| Compound | Space group | Functional | E<sub>hull</sub> [meV/atom] | Cohesive energy per atom [eV/atom] | Density of states at the Fermi energy [per eV per atom] | Unenhanced Sommerfeld coefficient γ [mJ/(mol K²)] | ρ [g/cc] |
|---|---|---|---|---|---|---|---|
| ScMoAl<sub>2</sub> | Immm, #71 | r2SCAN meta-GGA | 94 | 4.55 | 0.30 | 2.80 | 4.86 |
| LaAgAl<sub>3</sub> | Cmcm, #63 | r2SCAN meta-GGA | 0.0 | 3.98 | 0.34 | 3.95 | 5.18 |